Mn2Ti4Sc [R-3m, #166], double counting: fixed, bands: r2scan, kelvin: 600 by r2SCAN+DMFT at 600 K with a fixed double counting -> magnetic-ion character at the poorer band edge in DMFT, set to 0 if gapless or if a wide band determines the gap 0.00 %
AlCoFe18Mo4Lu12 [P-3m1, #164], double counting: fixed, bands: r2scan, kelvin: 600 by r2SCAN+DMFT at 600 K with a fixed double counting -> magnetic-ion character at the poorer band edge in DMFT, set to 0 if gapless or if a wide band determines the gap 0.00 %
V3SnRh4O16 [Pmm2, #25], double counting: following, bands: pbesol, kelvin: 600 by PBEsol+DMFT at 600 K -> magnetic-ion character at the poorer band edge in DMFT, set to 0 if gapless or if a wide band determines the gap 18 %
Cu2Ti4O [Fd-3m, #227] by PBEsol+DMFT at 600 K with a fixed double counting -> magnetic-ion character at the poorer band edge in DMFT, set to 0 if gapless or if a wide band determines the gap 0.00 %
TcSrO3 [Pnma, #62], u: 4.2, double counting: following, bands: r2scan, kelvin: 600 by r2SCAN+DMFT at 600 K with U = 4.2 eV -> magnetic-ion character at the poorer band edge in DMFT, set to 0 if gapless or if a wide band determines the gap 71 %
NbRuO4 [I41md, #109] by PBEsol+DMFT at 600 K -> magnetic-ion character at the poorer band edge in DMFT, set to 0 if gapless or if a wide band determines the gap 0.00 %
hexagonal divanadium nitride, double counting: fixed, bands: pbesol, kelvin: 600 by PBEsol+DMFT at 600 K with a fixed double counting -> magnetic-ion character at the poorer band edge in DMFT, set to 0 if gapless or if a wide band determines the gap 0.00 %
AlCoMg [Imma, #74], double counting: fixed, bands: r2scan, kelvin: 600 by r2SCAN+DMFT at 600 K with a fixed double counting -> magnetic-ion character at the poorer band edge in DMFT, set to 0 if gapless or if a wide band determines the gap 0.00 %
SnFe4V2Ge [P4/mmm, #123], double counting: fixed, bands: pbesol, kelvin: 600 by PBEsol+DMFT at 600 K with a fixed double counting -> magnetic-ion character at the poorer band edge in DMFT, set to 0 if gapless or if a wide band determines the gap 0.00 %
Ga6FeLa [P4/mmm, #123], double counting: fixed, bands: r2scan, kelvin: 600 by r2SCAN+DMFT at 600 K with a fixed double counting -> magnetic-ion character at the poorer band edge in DMFT, set to 0 if gapless or if a wide band determines the gap 0.00 %
Mn3Na2O7 [P-1, #2] by PBEsol+DMFT at 600 K -> magnetic-ion character at the poorer band edge in DMFT, set to 0 if gapless or if a wide band determines the gap 51 %
FeNb2 [P-3m1, #164], double counting: fixed, bands: pbesol, kelvin: 600 by PBEsol+DMFT at 600 K with a fixed double counting -> magnetic-ion character at the poorer band edge in DMFT, set to 0 if gapless or if a wide band determines the gap 0.00 %